Calculated properties

We ran optB86b-vdW on tetraberyllium boride (P4/nmm) and found that its cell volume is 78.40 Å³ and its number of formula units Z is 2.

When TaPdZn2 (P4/mmm) is calculated with DFT-r2SCAN, the volume of the conventional unit cell is 59.35 Å³, the number of formula units Z is 1 and the volume per atom is 14.84 Å³.